DFT results

Within r2SCAN, LaY3O6 in Cm is found to have an average distance from Y to its 7 nearest neighbors of 2.400 Å and an average distance from La to its 7 nearest neighbors of 2.490 Å.